DFT results

Ba2Ca3Rh2 intermetallic (#12) | r2SCAN | shear modulus 11.7 GPa | Young's modulus 29.9 GPa | Poisson ratio 0.28 | density 4.36 g/cm³ | hydrostatic bulk modulus 21.6 GPa | universal anisotropy index 0.64
Ge2VO6 (#136) | r2SCAN+U | shear modulus 149 GPa | Young's modulus 374 GPa